Calculations on Ag2MgSiS4 [I-4] (at 300 K) with r²SCAN yield a lattice thermal conductivity within one 100 nm grain (a) of 0.66 W/(m K), a lattice thermal conductivity within one 100 nm grain (b) of 0.66 W/(m K) and a lattice thermal conductivity within one 100 nm grain (c) of 0.58 W/(m K).
With r2SCAN+rVV10, we obtain for Mg2Cd3TeS4 [I-4m2] (at 300 K) a lattice thermal conductivity within one 100 nm grain (a) of 3.4 W/(m K), a lattice thermal conductivity within one 100 nm grain (b) of 3.4 W/(m K) and a lattice thermal conductivity within one 100 nm grain (c) of 0.65 W/(m K).
With r²SCAN, we obtain for lanthanum yttrium vanadium oxide (La3YV4O16) [C222] (T = 300 K) a lattice thermal conductivity within one 100 nm grain (a) of 4.7 W/(m K), a lattice thermal conductivity within one 100 nm grain (b) of 3.6 W/(m K) and a lattice thermal conductivity within one 100 nm grain (c) of 3.5 W/(m K).
Calculations on iridium silicide (Ir3Si4) [Pnma] (T = 300 K) with r²SCAN (remark: metallic, and in good metals electrons carry most of the heat; the lattice part leaves out scattering by electrons, so may be too high) yield a lattice thermal conductivity within one 100 nm grain (a) of 4.2 W/(m K), a lattice thermal conductivity within one 100 nm grain (b) of 6.6 W/(m K) and a lattice thermal conductivity within one 100 nm grain (c) of 5.2 W/(m K).
With r2SCAN+rVV10, we obtain for B1 Ni1 Se3 [C2/m] (T = 300 K) a lattice thermal conductivity within one 100 nm grain (a) of 18 W/(m K), a lattice thermal conductivity within one 100 nm grain (b) of 16 W/(m K) and a lattice thermal conductivity within one 100 nm grain (c) of 2.5 W/(m K).
Calculations on Br1 H2 O6 Rb1 Se2 Zn1 [P2/c] (T = 300 K) with r²SCAN yield a lattice thermal conductivity within one 100 nm grain (a) of 1.2 W/(m K) and a lattice thermal conductivity within one 100 nm grain (c) of 1.3 W/(m K).
With r2SCAN+U, we obtain for scandium chromium oxide (Sc3CrO6) [R-3] (T = 600 K) a lattice thermal conductivity within one 100 nm grain (a) of 6.7 W/(m K), a lattice thermal conductivity within one 100 nm grain (b) of 6.7 W/(m K) and a lattice thermal conductivity within one 100 nm grain (c) of 5.8 W/(m K).
Calculations on LaNiB3O7 [Cmme] (at 600 K) with r2SCAN+U yield a lattice thermal conductivity within one 100 nm grain (a) of 5.3 W/(m K), a lattice thermal conductivity within one 100 nm grain (b) of 5.7 W/(m K) and a lattice thermal conductivity within one 100 nm grain (c) of 3.8 W/(m K).
Calculations on tin iridium sulfide (SnIrS) [P21/c] (T = 600 K) with r²SCAN yield a lattice thermal conductivity within one 100 nm grain (a) of 2.7 W/(m K), a lattice thermal conductivity within one 100 nm grain (b) of 3.5 W/(m K) and a lattice thermal conductivity within one 100 nm grain (c) of 3.1 W/(m K).
Calculations on gadolinium hafnium oxide (Gd4Hf3O12) [P-1] (T = 300 K) with r²SCAN yield a lattice thermal conductivity within one 100 nm grain (a) of 4.1 W/(m K), a lattice thermal conductivity within one 100 nm grain (b) of 4.5 W/(m K) and a lattice thermal conductivity within one 100 nm grain (c) of 3.5 W/(m K).
With r²SCAN, we obtain for Cl3 Cu3 H6 O6 Y1 [P-3m1] (T = 300 K) a lattice thermal conductivity within one 100 nm grain (a) of 2.1 W/(m K) and a lattice thermal conductivity within one 100 nm grain (b) of 2.1 W/(m K).
With r2SCAN+rVV10, we obtain for magnesium gallium telluride (MgGa2Te4) [I-42m] (T = 600 K) a lattice thermal conductivity within one 100 nm grain (a) of 2.8 W/(m K), a lattice thermal conductivity within one 100 nm grain (b) of 2.8 W/(m K) and a lattice thermal conductivity within one 100 nm grain (c) of 1.0 W/(m K).
Calculations on beta-FeB (T = 600 K) with r²SCAN (remark: metallic, and in good metals electrons carry most of the heat; the lattice part leaves out scattering by electrons, so may be too high) yield a lattice thermal conductivity within one 100 nm grain (a) of 9.5 W/(m K), a lattice thermal conductivity within one 100 nm grain (b) of 14 W/(m K) and a lattice thermal conductivity within one 100 nm grain (c) of 11 W/(m K).
With r2SCAN+U, we obtain for SrMn4O8 [C2/m] (at 600 K) a lattice thermal conductivity within one 100 nm grain (a) of 3.8 W/(m K), a lattice thermal conductivity within one 100 nm grain (b) of 8.3 W/(m K) and a lattice thermal conductivity within one 100 nm grain (c) of 2.6 W/(m K).
Calculations on magnesium zirconium oxide (MgZr2O5) [Cmcm] (T = 600 K) with r²SCAN yield a lattice thermal conductivity within one 100 nm grain (a) of 3.8 W/(m K), a lattice thermal conductivity within one 100 nm grain (b) of 2.9 W/(m K) and a lattice thermal conductivity within one 100 nm grain (c) of 3.0 W/(m K).
With r²SCAN, we obtain for Ba1 Cr1 F1 Se2 [P21/m] (T = 300 K) a lattice thermal conductivity within one 100 nm grain (a) of 1.4 W/(m K), a lattice thermal conductivity within one 100 nm grain (b) of 3.1 W/(m K) and a lattice thermal conductivity within one 100 nm grain (c) of 1.0 W/(m K).